{"compound": "Al0.0625Ga0.9375Sb–indium arsenide heterointerface (substrate: InAs(001))", "method": "HSE06 + SOC", "ΔEc (InAs relative to Al0.0625Ga0.9375Sb) [eV]": -0.929, "ΔEv (Al0.0625Ga0.9375Sb relative to InAs) [eV]": 0.577, "theoretical band gap of Al0.0625Ga0.9375Sb [eV]": 0.652, "theoretical band gap of InAs [eV]": 0.300}
{"compound": "KTa0.25Nb0.75O3–lanthanum scandate heterointerface (substrate: YScO3(001))", "method": "a dielectric-dependent hybrid + SOC", "remark": "this method failed a lab check: barrier for electrons", "ΔEc (LaScO3 relative to KTa0.25Nb0.75O3) [eV]": 3.193}
{"compound": "gallium antimonide–Al0.25Ga0.75As0.25Sb0.75 heterointerface (substrate: AlAs0.25Sb0.75(001))", "method": "HSE06 + SOC", "ΔEc (Al0.25Ga0.75As0.25Sb0.75 relative to GaSb) [eV]": -0.0538, "ΔEv (GaSb relative to Al0.25Ga0.75As0.25Sb0.75) [eV]": 0.260, "theoretical band gap of GaSb [eV]": 0.650, "theoretical band gap of Al0.25Ga0.75As0.25Sb0.75 [eV]": 0.856}
{"compound": "β-AlGaO3–β-Al0.75Ga1.25O3 heterointerface (substrate: β-AlGaO3(001))", "method": "a dielectric-dependent hybrid + SOC", "ΔEc (β-Al0.75Ga1.25O3 relative to β-AlGaO3) [eV]": -0.281, "theoretical band gap of β-AlGaO3 [eV]": 6.349, "theoretical band gap of β-Al0.75Ga1.25O3 [eV]": 5.994}